Crystal	Symmetry	Theory	Result
RbTl₂TaBr₈	#10	r²SCAN+rVV10	convex hull distance ΔE_hull 75 meV per atom; cohesive energy per atom 3.28 eV per atom; D_calc 5.18 g cm⁻³; formation energy with SOC -1.105 eV per atom
RaFe₂AmO₅	#129	r²SCAN+U	convex hull distance ΔE_hull 12 meV per atom; D_calc 8.78 g cm⁻³; formation energy with SOC -2.408 eV per atom
Sr₂WO₅	#63	r²SCAN	convex hull distance ΔE_hull 161 meV per atom; cohesive energy per atom 6.03 eV per atom; D_calc 5.45 g cm⁻³; formation energy with SOC -2.802 eV per atom
CsCdInBr₄	#11	r²SCAN+rVV10	convex hull distance ΔE_hull 52 meV per atom; cohesive energy per atom 2.76 eV per atom; D_calc 4.54 g cm⁻³
Fr₂Hg₃Ge₂S₈	#2	r²SCAN+rVV10	convex hull distance ΔE_hull 0.0 meV per atom; D_calc 5.67 g cm⁻³; formation energy with SOC -0.658 eV per atom
Sr₂ZnO₃	#71	r²SCAN	convex hull distance ΔE_hull 90 meV per atom; cohesive energy per atom 4.71 eV per atom; D_calc 5.35 g cm⁻³
aluminum thiophosphate	#112	r²SCAN+rVV10	convex hull distance ΔE_hull 0.0 meV per atom; cohesive energy per atom 3.95 eV per atom; D_calc 2.14 g cm⁻³
C₁₃H₁₇BrCl₂N₂OPtS	#2	r²SCAN+rVV10	convex hull distance ΔE_hull 239 meV per atom; cohesive energy per atom 4.53 eV per atom; D_calc 2.39 g cm⁻³; formation energy with SOC -0.171 eV per atom
CsSrAcBr₆	#163	r²SCAN+rVV10	convex hull distance ΔE_hull 102 meV per atom; cohesive energy per atom 3.96 eV per atom; D_calc 3.86 g cm⁻³; formation energy with SOC -2.243 eV per atom
Cs₂AgHgBr₅	#36	r²SCAN+rVV10	convex hull distance ΔE_hull 33 meV per atom; cohesive energy per atom 2.61 eV per atom; D_calc 5.00 g cm⁻³; formation energy with SOC -1.178 eV per atom
KAcSnSe3	P21/m	r²SCAN+rVV10	convex hull distance ΔE_hull 76 meV per atom; cohesive energy per atom 4.20 eV per atom; D_calc 4.92 g cm⁻³; formation energy with SOC -1.477 eV per atom
La₂YbSnO₆	#148	r²SCAN	convex hull distance ΔE_hull 109 meV per atom; cohesive energy per atom 6.09 eV per atom; D_calc 7.60 g cm⁻³; formation energy with SOC -3.067 eV per atom